Simulation summary

According to Boltzmann equation in r²SCAN, Cu₄InB₆Se₆ (R3̄, no. 148) (temperature: 400) has a r2SCAN Boltzmann-equation mean phonon linewidth relative to frequency at 400 K of 6.13 %.